Co(0001)/ZrO$_2$(101) (tetragonal zirconia structure) stack by r2SCAN+rVV10 (remark: this method failed a lab check: a work of adhesion's change between two substrates) -> interface separation energy 1.34 J m⁻², W$_{ad}$ (capped at 2γ_metal) 1.34 J m⁻², equilibrium contact angle 118 deg [lab value: Co on ZrO2: work of adhesion = 1.26 J/m² (liquid metal, in Ar + H2, sessile drop contact angle)]
film of In(110) on La$_2$O$_2$Se(01$\bar{1}$1) by r2SCAN+rVV10 (remark: this method failed a lab check: work of separation) -> work of separation per unit area 0.56 J m⁻²